Computed values

[PBEsol+DMFT] V6GaNi [P-4m2, #115], superlattice with a 2 + 2 repeat: Sommerfeld coefficient γ = 34.840 mJ/(mol K²)
[r²SCAN] MnCu5Zn8 [C2, #5]: distance to the convex hull = 79 meV/atom, cohesive energy per atom = 2.51 eV per atom, density of states at the Fermi level = 0.24 per eV per atom, band-structure Sommerfeld coefficient γ_band = 7.8 mJ/(mol K²), mass density = 7.87 g cm⁻³
[r²SCAN] Sc6Sb2TeSe3 [C2/m, #12]: distance to the convex hull = 45 meV/atom, cohesive energy per atom = 4.75 eV per atom, density of states at the Fermi level = 0.49 per eV per atom, band-structure Sommerfeld coefficient γ_band = 13.7 mJ/(mol K²), mass density = 5.32 g cm⁻³, formation energy E_f calculated with spin–orbit coupling (SOC) = -1.486 eV per atom
[r²SCAN+rVV10] NpOCl4 [I4/m, #87]: vibrational entropy at 50 K = 36.0 J/(mol K), vibrational entropy at 100 K = 86.4 J/(mol K), vibrational entropy at 200 K = 162.0 J/(mol K), vibrational entropy at 298 K = 214.8 J/(mol K), vibrational entropy at 600 K = 313.8 J/(mol K), vibrational entropy at 1000 K = 389.4 J/(mol K)
[r²SCAN] La3MgFe8 [R3m, #160]: distance to the convex hull = 229 meV/atom, cohesive energy per atom = 4.03 eV per atom, density of states at the Fermi level = 0.75 per eV per atom, band-structure Sommerfeld coefficient γ_band = 21.4 mJ/(mol K²), mass density = 7.20 g cm⁻³
[PBEsol+DMFT] Pd3Te2 [R32, #155], (0001) facet, film 5.3 angstroms in thickness: Sommerfeld coefficient γ = 10.205 mJ/(mol K²)
[PBEsol+DMFT] V2FeCo3 [C2]: Sommerfeld coefficient γ = 47.064 mJ/(mol K²)
[PBEsol+DMFT] V3In [Pm-3n, #223], external pressure of 6 GPa: Sommerfeld coefficient γ = 32.284 mJ/(mol K²)
[r²SCAN] Er3Ni6Si2 [Im-3m, #229]: distance to the convex hull = 0.0 meV/atom, density of states at the Fermi level = 0.25 per eV per atom, band-structure Sommerfeld coefficient γ_band = 6.6 mJ/(mol K²), mass density = 9.34 g cm⁻³
[r²SCAN] Fe5Ni3 [Cmmm, #65]: distance to the convex hull = 37 meV/atom, cohesive energy per atom = 4.71 eV per atom, density of states at the Fermi level = 0.65 per eV per atom, band-structure Sommerfeld coefficient γ_band = 12.32 mJ/(mol K²), mass density = 8.26 g cm⁻³
[r²SCAN+rVV10] Y6FeSb2 [P-62m, #189]: distance to the convex hull = 27 meV/atom, cohesive energy per atom = 4.70 eV per atom, density of states at the Fermi level = 0.63 per eV per atom, band-structure Sommerfeld coefficient γ_band = 13.50 mJ/(mol K²), mass density = 5.65 g cm⁻³, formation energy E_f calculated with spin–orbit coupling (SOC) = -0.641 eV per atom
[r²SCAN] ScZr2Al3 [Imma, #74]: distance to the convex hull = 51 meV/atom, cohesive energy per atom = 4.83 eV per atom, density of states at the Fermi level = 0.72 per eV per atom, band-structure Sommerfeld coefficient γ_band = 10.20 mJ/(mol K²), mass density = 4.44 g cm⁻³
[r²SCAN] CrV4Se8 [F-43m, #216]: distance to the convex hull = 74 meV/atom, cohesive energy per atom = 4.14 eV per atom, density of states at the Fermi level = 0.66 per eV per atom, band-structure Sommerfeld coefficient γ_band = 20.3 mJ/(mol K²), mass density = 5.36 g cm⁻³
[PBEsol+DMFT] Mo3Ir [Pm-3n, #223]: Sommerfeld coefficient γ = 11.768 mJ/(mol K²)
[r²SCAN] Sc2Ni2Pt [P4/mbm]: distance to the convex hull = 112 meV/atom, cohesive energy per atom = 5.32 eV per atom, density of states at the Fermi level = 0.60 per eV per atom, band-structure Sommerfeld coefficient γ_band = 7.15 mJ/(mol K²), mass density = 8.64 g cm⁻³, formation energy E_f calculated with spin–orbit coupling (SOC) = -0.700 eV per atom
[PBEsol+DMFT] ZrV4W [F-43m]: Sommerfeld coefficient γ = 30.876 mJ/(mol K²)
[PBEsol] CuAl [Pmmn]: average linear CTE at 300 K = 16.03 10⁻⁶/K, Grüneisen γ(300 K) = 2.010, heat capacity Cp at 300 K = 47.26 J/(mol K), 298.15 K entropy = 58.00 J/(mol K); vs measured: CuAl (body-centred orthorhombic): linear thermal expansion coefficient 11.9 10⁻⁶/K; CuAl (C2/m): heat capacity 48.2 J/(mol K) (298 K)
[r²SCAN] Sr2CaYS4 [P2/m, #10]: distance to the convex hull = 28 meV/atom, cohesive energy per atom = 5.09 eV per atom, density of states at the Fermi level = 0.23 per eV per atom, band-structure Sommerfeld coefficient γ_band = 4.32 mJ/(mol K²), mass density = 3.68 g cm⁻³
[PBEsol+DMFT] Co6Rh [C2/m, #12]: Sommerfeld coefficient γ = 102.55 mJ/(mol K²)
[r²SCAN+rVV10] KTlTe5 [Cm, #8]: distance to the convex hull = 6 meV/atom, cohesive energy per atom = 2.64 eV per atom, density of states at the Fermi level = 0.016 per eV per atom, band-structure Sommerfeld coefficient γ_band = 0.28 mJ/(mol K²), mass density = 5.84 g cm⁻³, formation energy E_f calculated with spin–orbit coupling (SOC) = -0.361 eV per atom
[PBEsol+DMFT] Ni2Al3 [I4/mmm, #139]: Sommerfeld coefficient γ = 2.940 mJ/(mol K²)
[r²SCAN] Nb4ZnC2S [P-6m2, #187]: distance to the convex hull = 52 meV/atom, cohesive energy per atom = 6.36 eV per atom, density of states at the Fermi level = 0.49 per eV per atom, band-structure Sommerfeld coefficient γ_band = 9.28 mJ/(mol K²), mass density = 7.25 g cm⁻³
[r²SCAN] YAuIn [P63/mmc, #194]: distance to the convex hull = 79 meV/atom, cohesive energy per atom = 4.10 eV per atom, density of states at the Fermi level = 0.45 per eV per atom, band-structure Sommerfeld coefficient γ_band = 3.21 mJ/(mol K²), mass density = 9.71 g cm⁻³, formation energy E_f calculated with spin–orbit coupling (SOC) = -0.799 eV per atom
[r²SCAN+rVV10, harmonic] Be8SnTe10 [P2221, #17]: ω_upper/ω_lower of the lowest phonon gap (r2SCAN, 1 if none) = 1.12, r2SCAN zero-point vibrational energy = 46.6 meV/atom, lattice vibrational entropy (r2SCAN, T = 298 K) = 566 J/(mol K)